DFT results

Compound & Symmetry & System & Functional & Remark & Result \\
\hline
monoclinic ordered Ba0.5Sr0.5O2 & No. 12 & electrons in the conduction band & r2SCAN + spin-orbit coupling & - & peak thermoelectric power factor per relaxation time at 300 K 31 ×10¹⁰ W/(m K² s); peak thermoelectric power factor per relaxation time at 600 K 72 ×10¹⁰ W/(m K² s); peak thermoelectric power factor per relaxation time at 900 K 110 ×10¹⁰ W/(m K² s) \\
Ruddlesden–Popper Ba3O7Zr2 & - & electrons in the conduction band & r2SCAN + spin-orbit coupling & - & peak relaxation-time-normalized power factor at 600 K with S at least 100 μV K⁻¹ in absolute value 15 ×10¹⁰ W/(m K² s); peak relaxation-time-normalized power factor at 900 K with S at least 100 μV K⁻¹ in absolute value 33 ×10¹⁰ W/(m K² s) \\
tetragonal NaPZn & No. 129 & electrons in the conduction band & HSE06 + spin-orbit coupling & - & peak thermoelectric power factor per relaxation time at 300 K 16 ×10¹⁰ W/(m K² s); peak thermoelectric power factor per relaxation time at 600 K 53 ×10¹⁰ W/(m K² s); peak thermoelectric power factor per relaxation time at 900 K 100 ×10¹⁰ W/(m K² s) \\
tetragonal AgF4Y & No. 123 & positive charge carriers (holes) & HSE06 + spin-orbit coupling & The holes are so heavy that they may hop rather than move in bands, which the calculation assumes & peak thermoelectric power factor per relaxation time at 300 K 10 ×10¹⁰ W/(m K² s); peak thermoelectric power factor per relaxation time at 600 K 8.5 ×10¹⁰ W/(m K² s); peak thermoelectric power factor per relaxation time at 900 K 7.5 ×10¹⁰ W/(m K² s) \\
Al2Ge2O7 & C2/c & holes & HSE06 + spin-orbit coupling & The holes are so heavy that they may hop rather than move in bands, which the calculation assumes & peak thermoelectric power factor per relaxation time at 300 K 9.3 ×10¹⁰ W/(m K² s) \\
rhombohedral As4Ga4HgS & No. 160 & positive charge carriers (holes) & HSE06 + spin-orbit coupling & - & peak relaxation-time-normalized power factor at 300 K with S at least 100 μV K⁻¹ in absolute value 3.0 ×10¹⁰ W/(m K² s) \\
rhombohedral Ba3S8V2 & No. 166 & positive charge carriers (holes) & r2SCAN + spin-orbit coupling & - & peak relaxation-time-normalized power factor at 300 K with S at least 100 μV K⁻¹ in absolute value 13 ×10¹⁰ W/(m K² s) \\
YCu2ScTe4 & P2/m & electrons & HSE06 + spin-orbit coupling & - & peak thermoelectric power factor per relaxation time at 300 K 14 ×10¹⁰ W/(m K² s); peak thermoelectric power factor per relaxation time at 600 K 38 ×10¹⁰ W/(m K² s); peak thermoelectric power factor per relaxation time at 900 K 61 ×10¹⁰ W/(m K² s) \\
cubic Ag2Ge3Li3 & No. 224 & positive charge carriers (holes) & HSE06 + spin-orbit coupling & - & peak thermoelectric power factor per relaxation time at 300 K 8.3 ×10¹⁰ W/(m K² s); peak thermoelectric power factor per relaxation time at 600 K 9.3 ×10¹⁰ W/(m K² s); peak thermoelectric power factor per relaxation time at 900 K 2.8 ×10¹⁰ W/(m K² s) \\
tetragonal AgCuIn2S4 & No. 121 & electrons in the conduction band & r2SCAN + spin-orbit coupling & The undoped crystal's own electrons and holes change the coefficient by 10 μV/K or more up to 10¹⁸ per cm³ at 600 K and up to 10¹⁹ at 900 K, and the second set's often at heavier doping and lower temperature too. Those values hang on the gap, and on giving electrons and holes the same relaxation time. r2SCAN usually makes a gap too narrow. HSE06 gives these bands a gap of 1.09 eV & peak thermoelectric power factor per relaxation time at 300 K 1.1 ×10¹⁰ W/(m K² s); peak thermoelectric power factor per relaxation time at 600 K 3.2 ×10¹⁰ W/(m K² s); peak thermoelectric power factor per relaxation time at 900 K 6.2 ×10¹⁰ W/(m K² s) \\
monoclinic AlMgO5P & No. 14 & electrons in the conduction band & r2SCAN + spin-orbit coupling & - & peak thermoelectric power factor per relaxation time at 300 K 2.9 ×10¹⁰ W/(m K² s); peak thermoelectric power factor per relaxation time at 600 K 8.1 ×10¹⁰ W/(m K² s); peak thermoelectric power factor per relaxation time at 900 K 15 ×10¹⁰ W/(m K² s) \\
dipotassium rhodizonate (C3KO3) & - & positive charge carriers (holes) & r2SCAN + spin-orbit coupling & The undoped crystal's own electrons and holes change the coefficient by 10 μV/K or more up to 10¹⁸ per cm³ at 900 K, and the second set's often at heavier doping and lower temperature too. Those values hang on the gap, and on giving electrons and holes the same relaxation time. r2SCAN usually makes a gap too narrow. HSE06 gives these bands a gap of 1.79 eV; The holes are so heavy that they may hop rather than move in bands, which the calculation assumes & peak thermoelectric power factor per relaxation time at 300 K 7.9 ×10¹⁰ W/(m K² s); peak thermoelectric power factor per relaxation time at 600 K 8.5 ×10¹⁰ W/(m K² s); peak thermoelectric power factor per relaxation time at 900 K 8.4 ×10¹⁰ W/(m K² s) \\